{"compound": "Ta3Sn on 6H-SiC(000-1)", "method": "DFT-r2SCAN", "interfacial energy [J/m²]": 1.49}